Calculated properties

At the r2SCAN level, Ca2YMg9 (R-3m) shows a plasma frequency of 4.16 eV, a square root of the mean-square Fermi velocity of 5.64 ×10⁵ m/s, a ρλ of 17.0 ×10⁻¹⁶ Ω m², a plasma frequency along the direction where it is lowest of 4.10 eV, a highest plasma frequency ω_p in any direction of 4.28 eV and a product of resistivity and electron mean free path along the most favourable axis of 16.0 ×10⁻¹⁶ Ω m². At the r2SCAN level, tetragonal Sr₂Pt₃InAl₄ (P4̄m2) shows a 5d orbital population per Pt atom (occupied states) of 9.2, a Pt 5d-band center vs. E_F (occupied states) of -3.61 eV, a 5s orbital population per In atom (occupied states) of 1.0, an In 5s-band center vs. E_F (occupied states) of -6.45 eV, a 5p orbital population per In atom (occupied states) of 2.5 and an In 5p-band center vs. E_F (occupied states) of -3.28 eV. At the r2SCAN+rVV10 with HSE06 band edges level, CuZn(110) on YPO4(100) (zircon structure) shows an electron barrier height of 3.55 eV. At the r2SCAN with HSE06 band edges level, substitutional phosphorus on the silicon site (P_Si) in trigonal Ge₃SiO₈ (P3₂21) (in the growth that favours it most) (remark: further charges may be stable) shows a defect formation energy at the valence band maximum (q = +1) of -3.77 eV, a defect formation energy at the valence band maximum (q = 0) of 1.15 eV and a defect formation energy at the valence band maximum (q = -1) of 7.03 eV. At the r2SCAN with HSE06 band edges level, substitutional silicon on the antimony site (Si_Sb) in trigonal ScTiSbO₆ (P3̄1c) shows a (0/-) acceptor level above the valence band of 1.17 eV and a (0/-) acceptor level below the conduction band of 3.26 eV. According to r2SCAN with spin–orbit coupling, cubic Zr₃Fe₃N (Fd3̄m) has a local orbital moment on Zr for spin quantisation along the a axis of -0.010 Bohr magnetons. At the r2SCAN+U+rVV10 level, monoclinic Rb₂LiVCl₆ (C2/m) shows a m_h* normal to the bc plane of 12 m0, an effective mass of holes in the b direction of 30 m0 and a hole effective mass along the c axis of 47 m0. At the HSE06 level, monoclinic BeVF₅ (C2/c) shows a theoretical E_g of 3.52 eV. According to r2SCAN, CaPdAu2 (P4/mmm) has a L* of 78, a CIE a* of 7, a b* of 10 and a chroma (C*_ab) of 13. According to HSE06 with spin–orbit coupling, the Al₀.₆₈₇₅Ga₀.₃₁₂₅N/Al₀.₄₃₇₅Ga₀.₅₆₂₅N heterojunction on Al₀.₆₂₅Ga₀.₃₇₅N(0001) has a CBO (Al₀.₄₃₇₅Ga₀.₅₆₂₅N relative to Al₀.₆₈₇₅Ga₀.₃₁₂₅N) of -0.341 eV, a theoretical energy gap of Al₀.₆₈₇₅Ga₀.₃₁₂₅N of 4.735 eV and a theoretical energy gap of Al₀.₄₃₇₅Ga₀.₅₆₂₅N of 4.214 eV. At the r2SCAN level, orthorhombic SrCaYBiO₆ (P222) shows an average net Bader charge per Sr atom of 1.64 e, an average net Bader charge per Ca atom of 1.63 e, an average net Bader charge per Y atom of 2.22 e, an average net Bader charge per Bi atom of 2.62 e and an average net Bader charge per O atom of -1.35 e. At the r2SCAN+rVV10 level, triclinic C₄H₁₀K₂O₁₂P₄Zn₂ (P1̄) shows a formation energy relative to the convex hull of 26 meV/atom, a cohesive energy E_c of 4.60 eV per atom and a calculated density of 2.61 g/cc.